With MACE-MPA-0 (machine-learned potential), we obtain for Ag2PbS3 (Cmc2_1) a unit-cell volume of 622.5 Å³ and a number of formula units Z of 4.
With DFT (PBEsol), we obtain for LuScS2F2 (Imma) a unit-cell volume of 340.7 Å³ and a number of formula units Z of 4.
Calculations on Zr3Si2OS3 (P4/nmm) with DFT (PBE) yield a unit-cell volume (18 atoms) of 289.4 Å³.
Calculations on CsAlC2S3O3 (P1) with HSE06 hybrid DFT yield a unit-cell volume (10 atoms) of 188.1 Å³.
With DFT (PBEsol), we obtain for CO2 (P6222) a unit-cell volume of 72.60 Å³, a number of formula units Z of 3 and a volume per atom of 8.066 Å³.
With MS2, we obtain for ScAuSi (F-43m) a unit-cell volume (Z = 4) of 232.9 Å³.
Calculations on In6P3AsSb2 (P3m1) with PET-OMat-S (machine-learned potential) yield a unit-cell volume (12 atoms) of 362.5 Å³.
Calculations on Al2Ge2O7 (C2/c) with rigid-ion Morse (force field) yield a unit-cell volume of 500.0 Å³ and a number of atoms in the cell of 44.
Calculations on GaAl3N4 (P6_3mc) with rev-vdW-DF2 yield a unit-cell volume of 173.1 Å³ and a number of formula units Z of 2.
Calculations on FeI3O9 (P6_3) with DFT (PBE) (remark: not the ground state) yield a unit-cell volume (Z = 2) of 408.3 Å³ and a volume per atom of 15.70 Å³.
Calculations on Ta3WCo2 (Fmm2) with DFT (PBEsol) yield a unit-cell volume (24 atoms) of 353.4 Å³.
With r2SCAN+rVV10, we obtain for Na2LiCl2 (P-3m1) a unit-cell volume of 229.8 Å³, a number of formula units Z of 2 and a volume per atom of 22.98 Å³.
With r2SCAN meta-GGA, we obtain for Mg2CdO3 (P-3m1) a unit-cell volume of 63.54 Å³ and a number of formula units Z of 1.
Calculations on Ni4Mg2In5Sn (P-42m) with SOGGA yield a unit-cell volume of 226.0 Å³, a number of atoms in the cell of 12 and a volume per atom of 18.84 Å³.
Calculations on L12 TiPd3 (Pm-3m) with EAM (force field) yield a unit-cell volume (Z = 1) of 62.91 Å³.
Calculations on Sb2AlAs3 (P-3m1) with r2SCAN meta-GGA yield a unit-cell volume of 134.4 Å³ and a number of atoms in the cell of 6.
With PET-OMat-S (machine-learned potential), we obtain for Ge3SSeTe (Imm2) a unit-cell volume of 294.2 Å³ and a number of formula units Z of 2.
Calculations on IrWSe5 (P2_1) with r2SCAN+rVV10 yield a unit-cell volume (Z = 8) of 1176 Å³ and a volume per atom of 21.00 Å³.
Calculations on NiCu2Zn (P4/mmm) with r2SCAN meta-GGA yield a unit-cell volume (Z = 1) of 46.00 Å³ and a volume per atom of 11.50 Å³.
Calculations on Cu3O2(O2) (P21/c) with r2SCAN+U+rVV10 yield a unit-cell volume of 138.2 Å³ and a number of formula units Z of 2.
With r2SCAN meta-GGA, we obtain for Rh2HfGa (I4/mmm) a unit-cell volume of 122.2 Å³ and a number of formula units Z of 2.
Calculations on ZnGeP2 (P-4m2) with r2SCAN meta-GGA yield a unit-cell volume of 79.43 Å³ and a number of atoms in the cell of 4.
Calculations on RbSr2GdSn12O16 (P3) with r2SCANh yield a unit-cell volume of 602.9 Å³ and a number of atoms in the cell of 32.
Calculations on Tl2US2F2 (C2/m) with r2SCAN+rVV10 yield a unit-cell volume of 335.7 Å³ and a number of atoms in the cell of 14.
Calculations on Sn3C5 (P-43m) with MACE-MPA-0 (machine-learned potential) yield a unit-cell volume (Z = 1) of 106.5 Å³.
Calculations on Mn3As2 (Ibam) with r2SCAN meta-GGA yield a unit-cell volume of 416.2 Å³ and a number of formula units Z of 4.
With DFT (PBE), we obtain for Ni3ZnPt2 (C2/m) a unit-cell volume (Z = 2) of 156.0 Å³.
With r2SCAN meta-GGA, we obtain for Ti2Ta2Ru3Cu (R3m) a unit-cell volume (hexagonal axes) of 360.3 Å³ and a number of formula units Z of 3.
Calculations on RbTaO3 (P4mm) with r2SCAN meta-GGA yield a unit-cell volume of 81.10 Å³ and a number of atoms in the cell of 5.
With r2SCAN+D4, we obtain for CuBr-IV a unit-cell volume of 86.48 Å³ and a number of atoms in the cell of 4.
With DFT (PBEsol), we obtain for La2InO2 (I4/mmm) a unit-cell volume (Z = 2) of 230.5 Å³.
With MACE-MPA-0 (machine-learned potential), we obtain for rocksalt AgI a unit-cell volume (8 atoms) of 234.2 Å³.